At the r2SCAN+rVV10 level, tetragonal Ba2MgAu4Sb3 [P-4m2, tetragonal] shows an energy above the hull (EAH) of 91 meV per atom, a cohesive energy per atom of 3.69 eV per atom, a DOS(E_F) of 0.33 per eV per atom, an unrenormalized Sommerfeld coefficient γ_0 of 7.8 mJ/(mol K²), a crystal density of 9.40 g/cm³ and an E_form (SOC) of -0.699 eV per atom.
At the DFT (r2SCAN) level, rhombohedral Sc2AuZn16 [R3m, rhombohedral] shows an energy above the hull (EAH) of 2 meV per atom, a cohesive energy per atom of 2.08 eV per atom, a DOS(E_F) of 0.28 per eV per atom, an unrenormalized Sommerfeld coefficient γ_0 of 12.7 mJ/(mol K²), a crystal density of 7.74 g/cm³ and an E_form (SOC) of -0.238 eV per atom.